Simulation summary

Tl6PbI10 (P-31c) by r²SCAN+rVV10 -> D_calc 7.00 g/cm^3, cohesive energy of the solid 2.54 eV atom⁻¹ [experiment: Tl6PbI10 (P-62c): density 6.87 g/cm³]
Cd1 O3 Ti1 (R3c, #161) by r2SCAN -> D_calc 6.12 g/cm^3, energy relative to competing phases 30 meV atom⁻¹, cohesive energy of the solid 5.37 eV atom⁻¹ [experiment: Cd1 O3 Ti1 (orthorhombic, Pnma): density 6.5 g/cm³ (298 K)]
Co1 Ga2 Ge1 Ni1 (P3m1, #156) by r2SCAN -> D_calc 8.14 g/cm^3, energy relative to competing phases 21 meV atom⁻¹, cohesive energy of the solid 4.04 eV atom⁻¹, electronic DOS g(EF) 0.27 per eV per atom
Ag2 Cl5 Cs2 K1 (Immm, #71) by r2SCAN -> D_calc 3.57 g/cm^3, energy relative to competing phases 25 meV atom⁻¹, cohesive energy of the solid 3.04 eV atom⁻¹